Calculated properties

Q: What does GGA-PBEsol give for Pb3CdS4 (R-3m, #166)?
A: The unit-cell volume (hexagonal axes) is 578.3 Å³ and the number of atoms in the cell is 24.

Q: What does rSCAN give for rock-salt InN (Fm-3m)?
A: The unit-cell volume is 100.9 Å³, the number of formula units Z is 4 and the volume per atom is 12.61 Å³.

Task: estimate the GGA-PBEsol result for YOH (R-3m, #166).
Answer: unit-cell volume (hexagonal axes) 222.4 Å³ and number of atoms in the cell 18

Task: estimate the r²SCAN+rVV10 result for tetraphosphorus octaoxide (C2/c, #15).
Answer: unit-cell volume (48 atoms) 633.6 Å³

Task: estimate the vdW-DF3-opt2 result for trigonal dilithium hexafluorozirconate.
Answer: unit-cell volume 99.63 Å³ and number of atoms in the cell 9

Q: What does PET-OMat-S+D3(BJ) (machine-learned potential) give for rock-salt NaCl (Fm-3m)?
A: The unit-cell volume is 173.5 Å³ and the number of atoms in the cell is 8.

Q: What does GGA-PBE give for MgRh6As4 (P-6m2, #187)?
A: The unit-cell volume (Z = 1) is 170.5 Å³.

Task: estimate the r²SCAN+U result for KU(BO3)2 (R-3, #148).
Answer: unit-cell volume (hexagonal axes, 30 atoms) 421.2 Å³

Q: What does r²SCAN give for V2O5 (I213)?
A: The unit-cell volume is 812.8 Å³, the number of atoms in the cell is 28 and the volume per atom is 29.03 Å³.

Task: estimate the SevenNet-0 (machine-learned potential) result for BeCu2GeS4 (C2).
Answer: unit-cell volume 280.0 Å³ and number of atoms in the cell 16

Task: estimate the GGA-PBEsol result for RhCuAl2 (Fm-3m, #225).
Answer: unit-cell volume 209.4 Å³ and number of formula units Z 4

Q: What does rVV10 give for Pt2SSe3 (Pm, #6)?
A: The unit-cell volume is 254.1 Å³ and the number of atoms in the cell is 12.

Q: What does r²SCAN give for zinc-blende gallium monophosphide (F-43m, #216)?
A: The unit-cell volume (Z = 4) is 162.3 Å³.

Task: estimate the r²SCAN result for RbMgAgTe2 (I-4m2, #119).
Answer: unit-cell volume 322.6 Å³ and number of formula units Z 2

Q: What does N12 give for Ti3Mo3RhCu (R3)?
A: The unit-cell volume (hexagonal axes) is 356.5 Å³ and the number of atoms in the cell is 24.

Q: What does GGA-PBEsol give for rock-salt barium monosulfide (Fm-3m, #225)?
A: The unit-cell volume is 256.3 Å³ and the number of formula units Z is 4.